Simulation summary

PBEsol+SOC run on Co4RhV in F-43m, No. 216 (remark: doubtful) finished: calculated Eg = 0.0 eV
r2SCAN run on GaHg2AgS4 in I-42m, No. 121 finished: wavenumber of the lowest-lying optical phonon at the Brillouin zone centre (negative if imaginary) = 24.14 cm⁻¹
r2SCAN run on Be12Au in I4/mmm, No. 139 finished: optical dielectric constant (real part, 633 nm) = 4.0, dielectric loss factor ε″ at 633 nm wavelength = 15
PBEsol run on Hg2Mo2O7 in P-1, Ta substituting for Mo (site 1 of 2), 1 in 8 finished: calculated largest energy gap near the Fermi level = 1.552 eV, calculated gap between the highest occupied and lowest unoccupied levels = 0.000 eV
r2SCAN run on Sc6BSe5 in C2/m finished: imaginary dielectric function ε2 (interband only) at 3 eV = 4.3, imaginary dielectric function ε2 (interband only) at 5 eV = 7.6
vdW-DF-C09 run on γ-N finished: mean atomic volume = 18 Å^3/atom
r2SCAN run on Al2Au3Cu in C2/m, No. 12 finished: Cu 3d PDOS at EF (states/eV/Cu atom) = 0.14, Au 5d PDOS at EF (states/eV/Au atom) = 0.061, Al 3p PDOS at EF (states/eV/Al atom) = 0.29
r2SCAN run on Ca2Ag3Ga4Sn in P-4m2 finished: Ag 4d electron count per atom (filled states) = 9.7, occupied Ag 4d band center relative to the Fermi level = -5.39 eV, Ga 4s electron count per atom (filled states) = 1.4, occupied Ga 4s band center relative to the Fermi level = -6.23 eV, Ga 4p electron count per atom (filled states) = 2.6, occupied Ga 4p band center relative to the Fermi level = -2.74 eV